When the P6/mmm CoSn (10-10)/Fm-3m BaSe (100) interface is calculated with r²SCAN+rVV10 with HSE06 band edges (remark: this method failed a lab check: a barrier's change between two metals on one substrate), the barrier height ΦBn is 0.67 eV and the barrier height ΦBp is 1.99 eV.
We ran r²SCAN+rVV10 with HSE06 band edges on the I4/mcm CuAl2 (101)/Pnma Ca2Ge (100) interface (remark: this method failed a lab check: a barrier's change between two metals on one substrate) and found that its barrier height ΦBn is 0.19 eV and its barrier height ΦBp is 0.50 eV.
We ran r²SCAN+rVV10 with HSE06 band edges on the Im-3m K (110)/F-43m GaSb (110) interface (remark: this method failed a lab check: a barrier's change between two metals on one substrate) and found that its barrier height ΦBn is 0.34 eV and its barrier height ΦBp is 0.27 eV.
When P-6m2 TaN(10-10) on Cmcm SnSe(010) is calculated with r²SCAN+rVV10 with HSE06 band edges (remark: this method failed a lab check: a barrier's change between two metals on one substrate), the barrier height ΦBn is 0.50 eV and the barrier height ΦBp is -0.01 eV.
We ran r²SCAN+rVV10 with HSE06 band edges on the Fm-3m TaN (100)/F-43m ScPtSb (100) interface (remark: this method failed a lab check: a barrier's change between two metals on one substrate) and found that its barrier height ΦBn is 0.800 eV and its barrier height ΦBp is -0.0229 eV.
We ran r²SCAN with HSE06 band edges on YSn3 on Ge(001) (remark: this method failed its lab check) and found that its barrier height ΦBn is 0.34 eV and its barrier height ΦBp is 0.31 eV.
We ran r²SCAN+rVV10 with HSE06 band edges on the MgCO3 (10−14) (calcite structure)–Mo (110) interface and found that its barrier height ΦBn is 2.27 eV.
When the Fm-3m Ag (100)/I41/a BaMoO4 (101) interface, coincidence cell 3 is calculated with r²SCAN+rVV10 with HSE06 band edges (remark: this method failed a lab check: a barrier's change between two metals on one substrate), the barrier height ΦBn is 1.59 eV and the barrier height ΦBp is 3.94 eV.
When the ZrO2 (−111) (baddeleyite structure)–V (110) interface is calculated with r²SCAN+rVV10 with HSE06 band edges, the barrier height ΦBn is 1.31 eV.
We ran r²SCAN+rVV10 with HSE06 band edges on the MgO (001) (rock salt structure)–Cu (001) interface and found that its barrier height ΦBn is 3.59 eV.
When YAu/GaP (110) is calculated with r²SCAN with HSE06 band edges (remark: this method failed its lab check), the barrier height ΦBn is 0.97 eV and the barrier height ΦBp is 1.26 eV.
We ran r²SCAN+rVV10 with HSE06 band edges on the P63/mmc La (0001)/P-3m1 BaMg2Sb2 (0001) interface (remark: this method failed a lab check: a barrier's change between two metals on one substrate) and found that its barrier height ΦBn is 0.21 eV and its barrier height ΦBp is 0.95 eV.
When the P-3m1 TiTe2 (0001)/Fm-3m LiF (100) interface is calculated with r²SCAN+rVV10 with HSE06 band edges (remark: this method failed a lab check: a barrier's change between two metals on one substrate), the barrier height ΦBn is 7.24 eV and the barrier height ΦBp is 4.61 eV.
When Sc5Si3/Ge (001) is calculated with r²SCAN with HSE06 band edges, the barrier height ΦBn is 0.377 eV and the barrier height ΦBp is 0.275 eV.
When the Al2O3 (0001) (corundum structure)–Fe (110) interface is calculated with r²SCAN+rVV10 with HSE06 band edges, the barrier height ΦBn is 4.45 eV.
When Zr3In/AlGaN2 (000-1) is calculated with r²SCAN with HSE06 band edges (remark: this method failed its lab check), the barrier height ΦBn is -0.25 eV and the barrier height ΦBp is 4.43 eV.
When Ti3AlC2/4H-SiC (0001) is calculated with r²SCAN with HSE06 band edges (remark: this method failed its lab check), the barrier height ΦBn is 1.15 eV and the barrier height ΦBp is 1.98 eV.
When Be5Au/4H-SiC (0001) is calculated with r²SCAN with HSE06 band edges (remark: this method failed its lab check), the barrier height ΦBn is 1.36 eV and the barrier height ΦBp is 1.78 eV.
When Fm-3m Ag(111) on R-3m LiCoO2(0001) is calculated with r²SCAN+rVV10 with HSE06 band edges (remark: this method failed a lab check: a barrier's change between two metals on one substrate), the barrier height ΦBn is 2.49 eV and the barrier height ΦBp is 1.76 eV.
We ran r²SCAN with hybrid band edges on GaN covered by a-LaYO3 (remark: a learned potential made the glass; this method failed a lab check: barrier for electrons) and found that its CBO (LaYO3 relative to GaN) is 1.65 eV.
We ran r²SCAN with HSE06 band edges on Sb/Ga2AsP (110) (remark: this method failed a lab check: a barrier's change between two contacts on one III–V crystal; this method failed a lab check: a barrier's change between two nitrides or other such compounds on Si or Ge) and found that its barrier height ΦBn is 1.02 eV and its barrier height ΦBp is 0.79 eV.
We ran r²SCAN+rVV10 with HSE06 band edges on the P63/mmc Pt2Si3 (10-10)/I-42d AgAlTe2 (103) interface (remark: this method failed a lab check: a barrier's change between two metals on one substrate) and found that its barrier height ΦBn is 1.03 eV and its barrier height ΦBp is 0.93 eV.
When the P6/mmm ZrB2 (11-20)/Pca21 HfO2 (100) interface is calculated with r²SCAN+rVV10 with HSE06 band edges (remark: this method failed a lab check: a barrier's change between two metals on one substrate), the barrier height ΦBn is 2.10 eV and the barrier height ΦBp is 3.94 eV.
When I4/mmm VNi3(101) on Pnma CuSbS2(001) is calculated with r²SCAN+rVV10 with HSE06 band edges (remark: this method failed a lab check: a barrier's change between two metals on one substrate), the barrier height ΦBn is 0.38 eV and the barrier height ΦBp is 1.26 eV.
When the 1L ZrSe3/Tl (0001) interface is calculated with r²SCAN+rVV10 with HSE06 band edges (remark: the sheet didn't stay whole; this method failed a lab check: a barrier's change between two contacts, against spectra), the barrier height ΦBn is 0.442 eV and the barrier height ΦBp is 0.782 eV.
We ran r²SCAN with HSE06 band edges on Ta2AlC/GaN (10-10) (remark: this method failed its lab check) and found that its barrier height ΦBn is 0.35 eV and its barrier height ΦBp is 2.80 eV.
When the NaF (110) (rock salt structure)–W (110) interface is calculated with r²SCAN+rVV10 with HSE06 band edges, the barrier height ΦBn is 2.70 eV.
We ran r²SCAN+rVV10 with HSE06 band edges on the Fm-3m TiN (100)/I-42d ZnGeP2 (110) interface (remark: this method failed a lab check: a barrier's change between two metals on one substrate) and found that its barrier height ΦBn is 1.44 eV and its barrier height ΦBp is 0.425 eV.
We ran r²SCAN+rVV10 with HSE06 band edges on monolayer MoS2 on Cr(110) (remark: the sheet didn't stay whole; this method failed a lab check: a barrier's change between two contacts, against spectra) and found that its barrier height ΦBn is 0.858 eV and its barrier height ΦBp is 1.22 eV.
We ran r²SCAN+rVV10 with HSE06 band edges on the Fm-3m NbN (100)/P42/ncm AuBr (001) interface (remark: this method failed a lab check: a barrier's change between two metals on one substrate) and found that its barrier height ΦBn is 1.71 eV and its barrier height ΦBp is 0.79 eV.
We ran r²SCAN+rVV10 with HSE06 band edges on the 1L WSe2/Mo (110) interface (remark: this method failed a lab check: a barrier's change between two contacts, against spectra) and found that its barrier height ΦBn is 0.736 eV and its barrier height ΦBp is 1.014 eV.
We ran r²SCAN with HSE06 band edges on PtTe2 on Si(110) (remark: this method failed its lab check) and found that its barrier height ΦBn is 0.61 eV and its barrier height ΦBp is 0.51 eV.